PET-OMAD-S (machine-learned potential) predicts that monoclinic Cd5HgS3TeSe2 in Cm, no. 8 has a conventional cell volume (24 atoms) of 657.9 Å³.
DFT-LDA predicts that Nb2TiWC4 in P3m1 has a cell volume V of 96.71 Å³ and a number of atoms in the cell of 8.
LDA+U gives orthorhombic Rb3CuI2 in Immm, no. 71 a volume of the conventional unit cell (12 atoms) of 514.2 Å³.
DFT-LDA predicts that monoclinic RhCu2 in C2/m, no. 12 has a cell volume V (12 atoms) of 142.6 Å³ and a volume per atom of 11.89 Å³.
r2SCAN+rVV10 predicts that triclinic C24H30N8NiO12 in P-1, no. 2 has a unit cell volume (75 atoms) of 664.5 Å³.
MS0 predicts that orthorhombic Pt5Zn3 in Cmmm, no. 65 has a cell volume V (Z = 2) of 225.5 Å³.
DFT (PBEsol) predicts that tetragonal Ti2WAl5 in P4/mmm, no. 123 has a cell volume of 122.9 Å³ and a number of atoms in the cell of 8.
r2SCAN meta-GGA predicts that trigonal In3NPAs in P3m1, no. 156 has a unit cell volume (Z = 1) of 138.0 Å³.
PBE+U predicts that tetragonal YTaO4 in P-4m2, no. 115 has a volume of the conventional unit cell (6 atoms) of 70.00 Å³.
r2SCAN+rVV10 predicts that tetragonal HfPdPb in P4mm, no. 99 has a unit cell volume of 129.6 Å³ and a number of atoms in the cell of 6.
DFT (PBEsol) gives monoclinic SrC2N2Te2 in C2/c, no. 15 a volume of the unit cell of 642.6 Å³ and a number of atoms in the cell of 28.
PET-OMAD-S (machine-learned potential) predicts that Na3VTe4 in I-43m has a unit cell volume (16 atoms) of 467.6 Å³ and a volume per atom of 29.22 Å³.
optPBE-vdW gives tetragonal GaAl2As3 in I-4m2, no. 119 a unit-cell volume (12 atoms) of 286.1 Å³.
DFT (PBEsol) gives WP2 in Pa-3 a volume of the conventional unit cell (12 atoms) of 202.6 Å³.
HSEsol predicts that cubic MgCu2 in Fd-3m, no. 227 has a unit cell volume (Z = 8) of 341.0 Å³ and a volume per atom of 14.21 Å³.
PET-OMat-S+D3(BJ) (machine-learned potential) gives monoclinic YAlGa2N4 in Pm, no. 6 a cell volume V (8 atoms) of 101.7 Å³ and a volume per atom of 12.71 Å³.